[PBE+rVV10L] bcc Ta: cell volume (2 atoms) = 36.28 Å³
[PBEsol] La2OSe2 (Ibam): volume of the conventional unit cell = 470.2 Å³, number of atoms in the cell = 20
[SevenNet-0 (machine-learned potential)] Al2GaAs3 (P3m1): unit cell volume = 141.5 Å³, number of formula units Z = 1
[r2SCAN] PtCo2Ru2Al5 (C2/m): unit cell volume (Z = 2) = 282.6 Å³
[r2SCAN] La2RhCu2 (C2/m): cell volume = 453.8 Å³, number of formula units Z = 4
[r2SCAN] Ti4C3S (P63/mmc): unit cell volume = 180.6 Å³, number of formula units Z = 2, volume per atom = 11.29 Å³
[r2SCAN] Ag2IrGa (Fm-3m): cell volume V (Z = 4) = 253.0 Å³, volume per atom = 15.81 Å³
[PBE] L11 NiCu: unit cell volume (hexagonal axes) = 67.97 Å³, number of formula units Z = 3, volume per atom = 11.33 Å³
[AM05] KRbZnSe2 (Ima2): cell volume (Z = 4) = 622.3 Å³, volume per atom = 31.11 Å³
[r2SCAN] TiMn (Pm-3m): unit cell volume (2 atoms) = 27.78 Å³
[PET-OMat-S (machine-learned potential)] Ga2AlAs3 (P63mc): unit cell volume (12 atoms) = 284.6 Å³
[HSEsol] In32Sb2Te15S31 (Cm): cell volume (160 atoms) = 5066 Å³
[rev-vdW-DF2] Fe2PCl (P4mm) (remark: doubtful): volume of the conventional unit cell = 64.48 Å³, number of atoms in the cell = 4
[MACE-MPA-0 (a learned potential that was trained on PBE), at its own relaxed structure and not DFT's] barite-type PbSO4: cell volume (24 atoms) = 341.5 Å³
[r2SCAN] Zr4TeS3 (Pmm2): cell volume V = 156.2 Å³, number of atoms in the cell = 8
[PET-OMat-S (machine-learned potential)] BaFe2PbO6 (P4/mmm): cell volume V = 125.8 Å³, number of formula units Z = 1
[r2SCAN] AgIn5S8 (P-42m): conventional cell volume (Z = 1) = 362.6 Å³, volume per atom = 25.90 Å³
[PBEsol] YPd3Al2 (P6/mmm): unit cell volume = 102.6 Å³, number of atoms in the cell = 6
[r2SCAN] hexagonal WC: cell volume = 20.84 Å³, number of formula units Z = 1, volume per atom = 10.42 Å³
[PBEsol] Na2O8IBr (I-4m2): conventional cell volume = 377.2 Å³, number of formula units Z = 2, volume per atom = 15.72 Å³
[r2SCAN] Pd2Mg3 (P-3m1): volume of the unit cell = 93.30 Å³, number of formula units Z = 1
[r2SCAN] MgMnRh2 (P4/mmm): conventional cell volume (4 atoms) = 57.12 Å³
[PET-OMat-S (machine-learned potential)] Sn5S2SeTe2 (C2/m): unit cell volume = 570.0 Å³, number of formula units Z = 2
[r2SCAN+rVV10] Pb4GeSe3Te2 (R-3m): unit cell volume (hexagonal axes, Z = 3) = 882.2 Å³